{"compound": "B2 CoFe", "method": "r2SCAN", "total magnetic moment [μB per formula unit]": 4.85}
{"compound": "BrH2O2Sc", "space_group": "C2/m", "method": "r2SCAN", "total magnetic moment [μB per formula unit]": 0.00}
{"compound": "Sr3GeS4", "space_group": "Cm", "method": "r2SCAN+rVV10", "total magnetic moment [μB per formula unit]": 0.00}
{"compound": "RaTiN2", "space_group": "I-42d", "method": "r2SCAN+rVV10", "total magnetic moment [μB per formula unit]": 0.00}
{"compound": "ScOI", "space_group": "R-3m", "method": "HSE06+D3", "total magnetic moment [μB per formula unit]": 0.00}
{"compound": "Ru2SnZn", "space_group": "Fm-3m", "method": "PBEsol", "total magnetic moment [μB per formula unit]": 0.00}
{"compound": "FeMnSi", "space_group": "Pnma", "method": "r2SCAN", "total magnetic moment [μB per formula unit]": 5.0}
{"compound": "CaH4Y", "space_group": "P4/mmm", "method": "r2SCAN", "total magnetic moment [μB per formula unit]": 0.00}
{"compound": "MgO5V2", "space_group": "Cmcm", "method": "r2SCAN", "remark": "other calculations of this phase find no net moment", "total magnetic moment [μB per formula unit]": 2.0}
{"compound": "Li6Ca3Sn5", "space_group": "Immm", "method": "r2SCAN", "total magnetic moment [μB per formula unit]": 0.00}
{"compound": "Li2O", "space_group": "P4/nmm", "method": "r2SCAN", "total magnetic moment [μB per formula unit]": 0.00}
{"compound": "MoO4Ta", "space_group": "P2/c", "method": "r2SCANh", "total magnetic moment [μB per formula unit]": 0.00}